| Compound | Space group | Theory | Remark | Result |
|---|---|---|---|---|
| monoclinic AuAsO3 | C2/m | r²SCAN with spin–orbit coupling | The undoped crystal's own electrons and holes change the coefficient by 10 μV/K or more up to 10²⁰ per cm³ at 300 K, up to 10²⁰ at 600 K and up to 10²¹ at 900 K, and the second set's often at heavier doping and lower temperature too. Those values, of which some even have their sign reversed, hang on the overlap, and on giving electrons and holes the same relaxation time. r2SCAN can close a real gap. HSE06 gives these bands a gap of 0.30 eV | ratio of electrical conductivity to relaxation time at 300 K without doping 4.9 ×10¹⁸ per Ω m s; ratio of electrical conductivity to relaxation time at 600 K without doping 9.4 ×10¹⁸ per Ω m s; ratio of electrical conductivity to relaxation time at 900 K without doping 14 ×10¹⁸ per Ω m s |
| MgHgSeS | R3m | HSE06 with spin–orbit coupling | - | a-axis electrical conductivity per relaxation time σ/τ of the undoped material at 600 K 7.8e-05 ×10¹⁸ per Ω m s; a-axis electrical conductivity per relaxation time σ/τ of the undoped material at 900 K 0.0054 ×10¹⁸ per Ω m s; undoped conductivity σ along lattice vector c divided by scattering time τ at 600 K 4.3e-05 ×10¹⁸ per Ω m s; undoped conductivity σ along lattice vector c divided by scattering time τ at 900 K 0.0032 ×10¹⁸ per Ω m s |